DFT results

With r2SCAN, we obtain for orthorhombic GaZnON [Pmc2₁] a unit cell volume of 93.52 Å³ and a number of formula units Z of 2.